Calculated properties

At the DFT (r2SCAN) level, TcNi2B2 (Pnnm) (remark: the magnetic order is undecided) shows a total magnetic moment per atom of 0.05 Bohr magnetons per atom.
According to optB86b-vdW, Sn$_2$Nb$_2$Se$_4$Cl$_3$ (R3) has a total magnetic moment per atom of 0.00 Bohr magnetons per atom.